DFT results

compound, symmetry, functional, result
cadmium molybdenum selenide (CdMo3Se4), "P-1, triclinic", r2SCAN, unit cell volume 336.2 Å³; number of atoms in the cell 16
FO3Ti2, "P4/mmm, tetragonal", PBEsol, unit-cell volume (Z = 1) 62.22 Å³; volume per atom 10.37 Å³
ordered Si0.5Ge0.5, "P63mc, hexagonal", PET-OMat-S (machine-learned potential), unit cell volume (12 atoms) 263.5 Å³
PbCdSSe, P3m1, TM, unit-cell volume (4 atoms) 111.5 Å³; volume per atom 27.88 Å³
Sb2Se4Si, "P42/m, tetragonal", r2SCAN+rVV10, volume of the unit cell (Z = 2) 498.0 Å³; volume per atom 35.57 Å³
SrTiV2O8, P-3m1, PBEsol, conventional cell volume 173.7 Å³; number of formula units Z 1
hcp Pt, P63/mmc, PBE, conventional cell volume 31.46 Å³; number of atoms in the cell 2
calcium hafnium oxide (Ca2Hf5O12), "P-1, triclinic", PBE, cell volume 243.6 Å³; number of atoms in the cell 19; volume per atom 12.82 Å³